Calculated properties

calcium yttrium aluminate [Pnma] was studied in r²SCAN, where its unit cell volume (28 atoms) equals 382.8 Å³.